DFT results

Ba2CaGa2P4 (space group C2/m) | GGA-PBEsol | cell volume (18 atoms) 435.0 Å³
tetragonal LiCaO (space group P4<sub>2</sub>/mmc) | r²SCAN | cell volume (Z = 2) 91.86 Å³
orthorhombic BaSr<sub>3</sub>O<sub>4</sub> (space group Amm2) | HSE (remark: doubtful: two programs disagree under PBEsol) | cell volume (16 atoms) 380.3 Å³ | volume per atom 23.77 Å³
hexagonal TiTaAlC (space group P6<sub>3</sub>mc) | GGA-PBE | cell volume (8 atoms) 113.4 Å³ | volume per atom 14.17 Å³